TiZrN₂ in No. 12 by GGA-PBE → conventional cell volume 175.3 Å³, number of formula units Z 4
ordered GeSe₀.₅S₁.₅ in No. 1 by MACE-MPA-0 (machine-learned potential) (remark: doubtful: it relaxed to a cell whose proportions differ from the given one's by over 8%) → unit cell volume (18 atoms) 530.3 Å³
HgZnS₂ in No. 156 by PET-OMAD-S+D3(BJ) (machine-learned potential) → volume of the unit cell 343.1 Å³, number of formula units Z 4
ordered In₀.₅Al₀.₅P₀.₇₅Sb₀.₂₅ in No. 8 by GGA-PBEsol → volume of the unit cell (16 atoms) 396.3 Å³, volume per atom 24.77 Å³
AgSbS₁₆F₆ in No. 15 by PET-OMAD-S+D3(BJ) (machine-learned potential) → unit cell volume 1900 Å³, number of formula units Z 4
CsPtTl₄ in No. 51 by r²SCAN → volume of the conventional unit cell 383.5 Å³, number of formula units Z 2, volume per atom 31.96 Å³
fcc Co by GGA-PBE → unit cell volume (4 atoms) 43.43 Å³
Ni₂V₂TeSeBr₄ in No. 156 by r²SCAN → unit cell volume 246.7 Å³, number of atoms in the cell 10, volume per atom 24.67 Å³
MgZn5S4Te2 in P3m1 by GGA-PBEsol → conventional cell volume (12 atoms) 271.1 Å³
Re₃B in No. 63 by PET-OMat-S (machine-learned potential) → conventional cell volume 201.4 Å³, number of atoms in the cell 16
SnGeC14 in P-4m2 by RPBE+D3 → cell volume 123.3 Å³, number of formula units Z 1, volume per atom 7.704 Å³
ZnOsPd6 in P4/mmm by MACE-MPA-0 (machine-learned potential) → unit cell volume (8 atoms) 120.2 Å³
In₃Ga₅N₅As₃ in No. 25 by r²SCAN → cell volume 266.9 Å³, number of formula units Z 1
TaCoB₄ in No. 65 by GGA-PBE → conventional cell volume 199.7 Å³, number of atoms in the cell 24
MgZn₅O₆ in No. 115 by PBE+D3(BJ) → unit cell volume 178.2 Å³, number of atoms in the cell 12
BaRh₂Sn in No. 166 by HSE12s → conventional cell volume (hexagonal axes, 12 atoms) 291.4 Å³
Na₂Pb₂O₃ in No. 199 by r²SCAN → cell volume 484.4 Å³, number of atoms in the cell 28
Sr4GeSi in R-3m by LAK → volume of the conventional unit cell (hexagonal axes) 1359 Å³, number of atoms in the cell 36, volume per atom 37.75 Å³
KBiIn₂I₅Cl in No. 1 by HISS → volume of the unit cell 455.7 Å³, number of formula units Z 1, volume per atom 45.57 Å³
InGa₂NAs₂ in No. 8 by PET-OMAD-S (machine-learned potential) → cell volume 236.5 Å³, number of atoms in the cell 12
IrNi₂Pt₂Al₅ in No. 8 by GGA-PBE → unit-cell volume 297.4 Å³, number of formula units Z 2, volume per atom 14.87 Å³
Ga8AsP3Sb4 in C2 by GGA-PBEsol → cell volume V 777.2 Å³, number of formula units Z 2
ZnSnO₂ in No. 99 by DFT-LDA → volume of the unit cell (4 atoms) 64.23 Å³
Ni₅Fe₄S₄ in No. 87 by r²SCAN → volume of the conventional unit cell (Z = 2) 351.3 Å³
AsSbSTe₂ in No. 8 by PET-OMAD-S (machine-learned potential) → cell volume V 540.5 Å³, number of atoms in the cell 20, volume per atom 27.02 Å³
NaHgH₃ in No. 221 by PET-MAD-S 1.6 (machine-learned potential) → cell volume (Z = 1) 61.85 Å³, volume per atom 12.37 Å³
La₄Bi₂O₉ in No. 1 by r²SCAN → unit cell volume (15 atoms) 298.5 Å³
In₂Ga₂S₃Se in No. 160 by HSE06+D3(BJ) → volume of the unit cell (hexagonal axes) 559.9 Å³, number of formula units Z 3
MoPd₂Au₂ in No. 164 by EAM (force field) → cell volume V (5 atoms) 81.20 Å³
WMoRu₃Ag₃ in No. 38 by TM → volume of the unit cell 242.3 Å³, number of formula units Z 2, volume per atom 15.14 Å³
CrF₄ in No. 109 by r²SCAN → unit cell volume (20 atoms) 238.4 Å³
Li₂Ge₂O₅ in No. 37 by rigid-ion Morse (force field) → unit-cell volume 476.0 Å³, number of formula units Z 4, volume per atom 13.22 Å³